DFT results

At the DFT-r2SCAN level, hexagonal Mn₅Si₃(10-10) shows a work function of 4.73 eV.
At the DFT-r2SCAN level, a neutral Mg monovacancy in Ce₆Mg₂₃As in Fm-3m, no. 225 (site 4a at 0 0 0, Mg-rich) shows a defect formation enthalpy ΔHf of 0.96 eV.
At the r²SCAN+rVV10 level, TiMoTe₃F in P3m1, no. 156 shows a volume of 22.5 Å^3/atom.
According to DFT-PBEsol, Mo₅CuAl₄ in P4/mmm, no. 123 (on the lattice of Ti5CuAl4) has a near-Fermi-level density of states (DOS, window half-width ≈ 0.2 eV) of 0.826 states/eV per atom.
According to r²SCAN+rVV10, PaBr₁₁ in P-1, no. 2 has a per-atom electron population of the occupied Pa(6d) states of 2.6, a per-atom electron population of the occupied Pa(5f) states of 1.6, a band center ε_5f − E_VBM of occupied Pa states of -1.06 eV, a per-atom electron population of the occupied Br(4p) states of 5.0 and a band center ε_4p − E_VBM of occupied Br states of -1.69 eV.
At the DFT-r2SCAN level, Nb2W3Mo2 in C2/m shows an elastic modulus c11 of 430 GPa, an elastic modulus c12 of 167 GPa, an elastic modulus c13 of 181 GPa, an elastic modulus c22 of 458 GPa, an elastic modulus c23 of 165 GPa and an elastic modulus c33 of 443 GPa.
At the r²SCAN+SOC level, YAuSe₂ in Pmn2₁, no. 31 shows a valence-band spin splitting Δv of 3 meV, a spin splitting ΔCB of 12 meV and a conduction band spin splitting parameter αc of 0.38 eV Å.
At the DFT-r2SCAN level, La₂Mn₂Si₂C in C2/m, no. 12 (remark: metallic, and in good metals electrons carry most of the heat) shows a B/G of 1.44, a longitudinal sound velocity vL of 5.06 km s⁻¹, a speed of sound (transverse waves) of 3.04 km s⁻¹, a mean sound speed of 3.36 km s⁻¹, a Debye characteristic temperature of 375 K and a minimal lattice thermal conductivity (k_min) of 0.87 W/(m·K).
At the r²SCAN+rVV10 level, C₂₂H₃₂N₂NiO₁₀ in P1, no. 1 shows an elastic modulus c11 of 42.4 GPa, an elastic modulus c12 of 14.6 GPa, an elastic modulus c13 of 20.4 GPa, an elastic modulus c22 of 21.3 GPa, an elastic modulus c23 of 13.9 GPa and an elastic modulus c33 of 41.2 GPa.
According to DFT-r2SCAN, Co₃Ti deposited on a-Al₂O₃ (remark: a learned potential made the glass) has a metal work function after separation from the dielectric of 3.851 eV and a work of separation with slabs frozen at the interface geometry of 2.229 J/m².
At the DFT-r2SCAN level, Fe2CrSi in Fm-3m shows an elastic modulus c11 of 448 GPa, an elastic modulus c12 of 163 GPa and an elastic modulus c44 of 186 GPa.
According to r²SCAN shifted to the HSE06 gap, Rb₂CmF₆ in P-62m, no. 189 has a static index of refraction (electronic only) of 1.74, an electronic part of the relative permittivity (εel) of 3.04, a birefringence in the long-wavelength limit of 0.257, a double refraction for 589 nm light of 0.467 and a direct absorption onset at α = 1 μm⁻¹ of 1.95 eV.
At the r²SCAN+rVV10 level, Bi₄Si₃O₁₂(100) (I-43d) on BeO(11-20) (P6₃mc) shows a separation work of 0.82 J/m², a shortest distance across the interface of 1.58 angstrom and an interface dipole Δ of -0.64 eV.
At the DFT-HSE06 level, LiN₃ in C2/m, no. 12 shows a computed VBM–CBM gap of 5.02 eV.
According to DFT-r2SCAN, MnRu6Si5 in Cmmm has a formation energy of -0.63 eV atom⁻¹.
At the DFT-r2SCAN level, Mn₈Ge in Fmmm, no. 69 shows a formation energy of -0.04 eV atom⁻¹.
At the DFT-r2SCAN level, a (100)-oriented slab of Ti₃Ru₄Al (about 9 Å thick ({110} on the underlying cubic axes), with Ir for the outermost Al) shows a near-Fermi-level density of states (DOS, window half-width ≈ 0.2 eV) of 0.811 states/eV per atom.
According to DFT-r2SCAN, Sc₅Cu₂ in C2/c, no. 15 has a formation energy of -0.13 eV atom⁻¹.
According to DFT-r2SCAN, W₂C in Pnnm, no. 58 has a volume of 12.4 Å^3/atom.
At the r²SCAN+U level, Ti5Nb2O14 in Cmmm shows a per-atom electron population of the occupied Ti(3d) states of 1.9, a centre of gravity of the occupied Ti 3d states with respect to the Fermi energy of -5.45 eV, a per-atom electron population of the occupied Nb(4d) states of 2.5, a centre of gravity of the occupied Nb 4d states with respect to the Fermi energy of -6.59 eV, a per-atom electron population of the occupied O(2p) states of 4.9 and a centre of gravity of the occupied O 2p states with respect to the Fermi energy of -5.32 eV.
At the DFT-HSE06 level, CsNaCuTaTe₂Se₂ in Ama2, no. 40 shows a computed VBM–CBM gap of 2.26 eV.
According to DFT-r2SCAN, Pr₃Si₂O₇Cl₃ in P2₁, no. 4 has an average second-order on-site IFC of Pr atoms of 174 N/m, an average second-order on-site IFC of Si atoms of 742 N/m, an average second-order on-site IFC of O atoms of 295 N/m and an average second-order on-site IFC of Cl atoms of 69 N/m.
At the r²SCAN+rVV10 level, Pb at the Sc position in Y₂ScAlO₆ in R-3, no. 148 (1 in 4) (remark: doubtful: it includes the strain energy of another functional's geometry) shows a substitution energy E_sub of 9.13 eV.
At the r²SCAN+rVV10 level, Ag3SiSe4 in I-42m shows a formation energy of -0.23 eV atom⁻¹.